Compound	Space group	Theory	Remark	Bulk over shear modulus	Longitudinal sound speed [km/s]	Transverse sound speed [km/s]	Mean sound speed [km/s]	Debye temperature [K]	Minimum lattice thermal conductivity [W/(m K)]
HfZn<sub>2</sub>Ga	P4/mmm	DFT-r2SCAN	metallic, and in good metals electrons carry most of the heat	1.52	4.74	2.80	3.10	367	0.91
InSbSe	Cm	r2SCAN+rVV10	-	1.69	3.18	1.83	2.03	196	0.40
NaYMgWO<sub>6</sub>	P2<sub>1</sub>	DFT-r2SCAN	-	1.81	6.35	3.58	3.98	527	1.5
Ca<sub>2</sub>Co<sub>2</sub>Si<sub>2</sub>C	C2/m	DFT-r2SCAN	metallic, and in good metals electrons carry most of the heat	1.42	6.64	4.00	4.42	527	1.3
Mg<sub>3</sub>AgZn<sub>8</sub>	P3m1	DFT-r2SCAN	metallic, and in good metals electrons carry most of the heat	1.82	4.76	2.68	2.98	354	0.90
C<sub>10</sub>H<sub>15</sub>ClN<sub>4</sub>O<sub>2</sub>S	P-1	r2SCAN+rVV10	-	3.28	3.53	1.65	1.85	260	0.84
YMnO<sub>4</sub>	I4<sub>1</sub>/amd	r2SCAN+U	-	2.66	6.80	3.40	3.82	483	1.4
Sc<sub>5</sub>RuRh<sub>4</sub>	P4/mmm	DFT-r2SCAN	metallic, and in good metals electrons carry most of the heat	2.26	5.69	3.00	3.35	393	1.0
FeNbO<sub>4</sub> (iron orthoniobate)	Pnc2	r2SCAN+U	-	2.50	7.40	3.78	4.23	567	1.7
Nb<sub>2</sub>V<sub>2</sub>W	Cmcm	DFT-r2SCAN	metallic, and in good metals electrons carry most of the heat	3.05	5.12	2.45	2.75	327	0.89
InSiAs	Imm2	r2SCAN+rVV10	-	1.82	4.97	2.80	3.11	317	0.69
Ru<sub>2</sub>GaB	Cmcm	DFT-r2SCAN	metallic, and in good metals electrons carry most of the heat	2.07	6.61	3.58	4.00	523	1.5
CaCr<sub>2</sub>HfO<sub>6</sub>	R3	r2SCAN+U	-	2.01	6.85	3.74	4.17	557	1.6
K<sub>3</sub>PuO<sub>4</sub>(OH)<sub>2</sub>·2H<sub>2</sub>O	P2<sub>1</sub>/c	DFT-r2SCAN	-	2.11	3.83	2.07	2.31	300	0.84
Sr2CoIr	R3m	r2SCAN+rVV10	metallic, and in good metals electrons carry most of the heat	2.41	3.11	1.61	1.80	172	0.36
CaInSnBi	Pmmm	r2SCAN+rVV10	metallic, and in good metals electrons carry most of the heat	3.58	2.95	1.33	1.50	148	0.34